Calculated properties

## amorphous Ge39Sb28Te33
r²SCAN with HSE06's shift results
remark: a learned potential made the glass
refractive index at 1550 nm: 5.224

## Ga₁₀Ge₂₀Sb₄₀S₃₀ glass (at.%)
r²SCAN with HSE06's shift results
remark: a learned potential made the glass
refractive index at 1550 nm: 4.308

## Si₂₂Se₇₈ glass
r²SCAN with HSE06's shift results
remark: a learned potential made the glass
refractive index at 1550 nm: 2.217

## amorphous Sb29Ge9Te62
r²SCAN with HSE06's shift results
remark: a learned potential made the glass
refractive index at 1550 nm: 4.887

## In₁₂Ge₃₁Si₁₃Se₄₄ glass
r²SCAN with HSE06's shift results
remark: a learned potential made the glass
refractive index at 1550 nm: 3.840